First-principles data

compound; symmetry; case; theory; remark; result
triclinic GaAuTe2; P1; neutral vacant Au site (VAu) (site 1 of 2), 32 atoms/cell; rVV10; -; computed HOMO-LUMO energy gap ΔEHL 0.000 eV
trigonal ordered W0.5Mo0.5Se0.5Te1.5; P3m1; Fe substitutional on Mo (FeMo) (site 1 of 2), 1 of 6 replaced; HSE; doubtful: the moment doesn't fit the electron count, so bands are partly filled on this k-mesh; "computed HOMO-LUMO energy gap ΔEHL 0.000 eV; total spin moment ms of the cell 3 μ_B; max. atomic spin moment ms 3.227 μ_B"